r²SCAN run on Fe3La2B5 in C2, #5 finished: energy above the hull (EAH) = 112 meV per atom, cohesion energy = 5.56 eV per atom, electronic density of states at the Fermi level N(EF) = 0.39 per eV per atom, γ_band = 9.2 mJ/(mol K²), mass per unit volume = 6.36 g/cc
r²SCAN run on InAu6Sc in C2/m, #12 finished: energy above the hull (EAH) = 29 meV per atom, cohesion energy = 3.78 eV per atom, electronic density of states at the Fermi level N(EF) = 0.32 per eV per atom, γ_band = 6.08 mJ/(mol K²), mass per unit volume = 15.33 g/cc, SOC-corrected formation energy = -0.412 eV per atom
r²SCAN run on AuRhMg in Cm, #8 finished: energy above the hull (EAH) = 76 meV per atom, cohesion energy = 3.88 eV per atom, electronic density of states at the Fermi level N(EF) = 0.54 per eV per atom, γ_band = 3.81 mJ/(mol K²), mass per unit volume = 11.38 g/cc, SOC-corrected formation energy = -0.372 eV per atom
r²SCAN run on Sn3Nb2Hf3 in P63/mcm, #193 finished: energy above the hull (EAH) = 0.0 meV per atom, cohesion energy = 5.60 eV per atom, electronic density of states at the Fermi level N(EF) = 0.66 per eV per atom, γ_band = 12.40 mJ/(mol K²), mass per unit volume = 10.74 g/cc, SOC-corrected formation energy = -0.389 eV per atom
r²SCAN run on InAg6Ca5 in Immm, #71 finished: energy above the hull (EAH) = 80 meV per atom, cohesion energy = 2.77 eV per atom, electronic density of states at the Fermi level N(EF) = 0.52 per eV per atom, γ_band = 14.8 mJ/(mol K²), mass per unit volume = 5.56 g/cc
r²SCAN run on Y3SbS2 in P-3m1 finished: energy above the hull (EAH) = 46 meV per atom, cohesion energy = 5.40 eV per atom, electronic density of states at the Fermi level N(EF) = 0.34 per eV per atom, γ_band = 4.86 mJ/(mol K²), mass per unit volume = 5.26 g/cc, SOC-corrected formation energy = -1.930 eV per atom
r²SCAN+rVV10 run on Bi2SnY6Te3 in C2/m, #12 finished: energy above the hull (EAH) = 9 meV per atom, cohesion energy = 4.87 eV per atom, electronic density of states at the Fermi level N(EF) = 0.31 per eV per atom, γ_band = 8.8 mJ/(mol K²), mass per unit volume = 6.70 g/cc, SOC-corrected formation energy = -1.345 eV per atom
r²SCAN run on Ru3V2As2 in R3m, #160 finished: energy above the hull (EAH) = 93 meV per atom, cohesion energy = 5.17 eV per atom, electronic density of states at the Fermi level N(EF) = 0.35 per eV per atom, γ_band = 5.74 mJ/(mol K²), mass per unit volume = 9.03 g/cc
r²SCAN run on Rh2Ca3Ge7 in Cmmm, #65 finished: energy above the hull (EAH) = 103 meV per atom, cohesion energy = 4.23 eV per atom, electronic density of states at the Fermi level N(EF) = 0.40 per eV per atom, γ_band = 11.4 mJ/(mol K²), mass per unit volume = 5.80 g/cc
r²SCAN run on Mg3Pd4Zn in I4/mmm finished: energy above the hull (EAH) = 7 meV per atom, cohesion energy = 3.56 eV per atom, electronic density of states at the Fermi level N(EF) = 0.31 per eV per atom, γ_band = 5.76 mJ/(mol K²), mass per unit volume = 7.72 g/cc
r²SCAN run on PdTi8Si2Sb4 in I-42m, #121 finished: energy above the hull (EAH) = 0.0 meV per atom, cohesion energy = 4.78 eV per atom, electronic density of states at the Fermi level N(EF) = 0.79 per eV per atom, γ_band = 27.9 mJ/(mol K²), mass per unit volume = 6.46 g/cc, SOC-corrected formation energy = -0.707 eV per atom
r²SCAN run on Co7Fe in R-3m, #166 finished: energy above the hull (EAH) = 7 meV per atom, cohesion energy = 4.77 eV per atom, electronic density of states at the Fermi level N(EF) = 0.85 per eV per atom, γ_band = 16.08 mJ/(mol K²), mass per unit volume = 8.79 g/cc
r²SCAN run on YLa in Pmmn, #59 finished: energy above the hull (EAH) = 33 meV per atom, cohesion energy = 3.99 eV per atom, electronic density of states at the Fermi level N(EF) = 1.30 per eV per atom, γ_band = 6.16 mJ/(mol K²), mass per unit volume = 5.29 g/cc
r²SCAN run on Ir2CrMo in I4/mmm, #139 finished: energy above the hull (EAH) = 60 meV per atom, cohesion energy = 6.08 eV per atom, electronic density of states at the Fermi level N(EF) = 0.74 per eV per atom, γ_band = 7.00 mJ/(mol K²), mass per unit volume = 15.62 g/cc, SOC-corrected formation energy = -0.234 eV per atom
r²SCAN run on Sc6C2O in Pnnm, #58 finished: energy above the hull (EAH) = 87 meV per atom, cohesion energy = 5.75 eV per atom, electronic density of states at the Fermi level N(EF) = 0.53 per eV per atom, γ_band = 11.16 mJ/(mol K²), mass per unit volume = 3.48 g/cc
r²SCAN run on InIr5Mg6 in Cmmm, #65 finished: energy above the hull (EAH) = 62 meV per atom, cohesion energy = 4.36 eV per atom, electronic density of states at the Fermi level N(EF) = 0.29 per eV per atom, γ_band = 8.3 mJ/(mol K²), mass per unit volume = 10.92 g/cc, SOC-corrected formation energy = -0.311 eV per atom
r²SCAN run on Fe2SnSb2 in C2/c finished: energy above the hull (EAH) = 175 meV per atom, cohesion energy = 3.37 eV per atom, electronic density of states at the Fermi level N(EF) = 0.62 per eV per atom, γ_band = 7.30 mJ/(mol K²), mass per unit volume = 7.48 g/cc, SOC-corrected formation energy = 0.169 eV per atom
r²SCAN run on Ir5Hf4Y in P4/mmm, #123 finished: energy above the hull (EAH) = 51 meV per atom, cohesion energy = 7.48 eV per atom, electronic density of states at the Fermi level N(EF) = 0.61 per eV per atom, γ_band = 14.3 mJ/(mol K²), mass per unit volume = 16.19 g/cc, SOC-corrected formation energy = -0.959 eV per atom
r²SCAN run on Rh5Ni in Pmmm, #47 finished: energy above the hull (EAH) = 25 meV per atom, cohesion energy = 5.29 eV per atom, electronic density of states at the Fermi level N(EF) = 1.24 per eV per atom, γ_band = 17.52 mJ/(mol K²), mass per unit volume = 11.92 g/cc
r²SCAN run on Fe5MoHf2B2 in P4/mbm, #127 finished: energy above the hull (EAH) = 186 meV per atom, cohesion energy = 5.62 eV per atom, electronic density of states at the Fermi level N(EF) = 0.30 per eV per atom, γ_band = 7.0 mJ/(mol K²), mass per unit volume = 10.82 g/cc, SOC-corrected formation energy = -0.222 eV per atom
r²SCAN run on RuCo3Sb12 in R-3, #148 finished: energy above the hull (EAH) = 21 meV per atom, cohesion energy = 3.33 eV per atom, electronic density of states at the Fermi level N(EF) = 0.51 per eV per atom, γ_band = 19.4 mJ/(mol K²), mass per unit volume = 7.60 g/cc, SOC-corrected formation energy = -0.137 eV per atom
r²SCAN run on Zn2Co7Sc3 in R-3m, #166 finished: energy above the hull (EAH) = 19 meV per atom, cohesion energy = 4.23 eV per atom, electronic density of states at the Fermi level N(EF) = 0.66 per eV per atom, γ_band = 18.6 mJ/(mol K²), mass per unit volume = 6.80 g/cc
r²SCAN run on TiFeCuGa in F-43m finished: energy above the hull (EAH) = 64 meV per atom, cohesion energy = 4.25 eV per atom, electronic density of states at the Fermi level N(EF) = 0.57 per eV per atom, γ_band = 5.36 mJ/(mol K²), mass per unit volume = 7.50 g/cc
r²SCAN run on AlCuPdRh in F-43m, #216 finished: energy above the hull (EAH) = 40 meV per atom, cohesion energy = 4.89 eV per atom, electronic density of states at the Fermi level N(EF) = 0.20 per eV per atom, γ_band = 1.92 mJ/(mol K²), mass per unit volume = 9.43 g/cc